Computed values

Ag₄Te₂SeS₅ [Amm2, no. 38] by r2SCAN+rVV10 -> shortest Te–S distance 2.38 Å, shortest Ag–S distance 2.51 Å, shortest Ag–Se distance 2.53 Å
CeHPo [P-6m2, no. 187] by r2SCAN -> shortest Ce–H distance 2.45 Å, shortest Ce–Po distance 3.33 Å
Cu₁₂Al₃Ge [P4/mmm, no. 123] by r2SCAN -> shortest Cu–Al distance 2.57 Å, Cu–Cu nearest-neighbor distance 2.57 Å, shortest Cu–Ge distance 2.58 Å
V₆W₅Cr [Immm, no. 71] by r2SCAN -> shortest V–W distance 2.62 Å, shortest V–Cr distance 2.63 Å
Mn₃CrSe₈ [R-3m, no. 166] by r2SCAN+rVV10 -> shortest Mn–Se distance 2.48 Å, shortest Cr–Se distance 2.50 Å
SrRh2Al8 [Pbam] by r2SCAN -> shortest Rh–Al distance 2.38 Å, shortest Sr–Al distance 3.21 Å
Sr₂RhCuAl₄ [Amm2, no. 38] by r2SCAN -> shortest Cu–Al distance 2.50 Å, shortest Rh–Al distance 2.53 Å, shortest Sr–Rh distance 3.05 Å, shortest Sr–Cu distance 3.11 Å
Ba₁₂Au₆Al [Im-3, no. 204] by r2SCAN -> Au–Au nearest-neighbor distance 2.92 Å, shortest Ba–Au distance 3.23 Å, shortest Ba–Al distance 4.05 Å
YNi₂Zn₉ [I4₁/amd, no. 141] by r2SCAN -> shortest Ni–Zn distance 2.48 Å, shortest Y–Zn distance 3.18 Å
HgZnTe₂ [Cm, no. 8] by r2SCAN+rVV10 -> shortest Zn–Te distance 2.63 Å, shortest Hg–Te distance 2.81 Å
Cs2HgU3S8 [Cm] by r2SCAN+rVV10 -> shortest U–S distance 2.60 Å, shortest Hg–S distance 2.99 Å, shortest Cs–S distance 3.41 Å
RhPtSn2 [Pmc21] by r2SCAN -> shortest Rh–Sn distance 2.63 Å, shortest Pt–Sn distance 2.68 Å